Computed values

Pt5Sr2Ge3 [Ibam] by r2SCAN meta-GGA -> convex hull distance ΔE_hull 16 meV atom⁻¹, E_coh 5.19 eV/atom, electronic DOS g(E_F) 0.39 per eV per atom, Sommerfeld parameter γ from the bare DOS at E_F 9.2 mJ/(mol K²), ρ 11.42 g/cm³, formation enthalpy with spin-orbit coupling -0.794 eV/atom